Computed values

crystal  space group  method  result
monoclinic Sr6RhIr  C2/m  r2SCAN+rVV10  unit-cell volume (16 atoms) 653.8 Å³
monoclinic Ni3Cu7  C2/m  PBEsol  unit-cell volume 221.4 Å³; number of formula units Z 2
tetragonal La5YAu4Hg2  I4mm  HSEsol  unit-cell volume 634.2 Å³; number of atoms in the cell 24
trigonal In4Se3S  P3m1  PBE+D3(BJ)  unit-cell volume 227.5 Å³; number of formula units Z 1
tetragonal YS2  P42/mnm  r2SCAN  unit-cell volume (Z = 2) 164.7 Å³
tetragonal Mn2Pd3  I4/mmm  r2SCAN  unit-cell volume 147.6 Å³; number of formula units Z 2; volume per atom 14.76 Å³
tetragonal PdNiCuAl  I-4m2  rMS-RPBEl  unit-cell volume 100.5 Å³; number of atoms in the cell 8
tetragonal Cs2TeBr6  I4/mmm  HSE06  unit-cell volume 706.4 Å³; number of formula units Z 2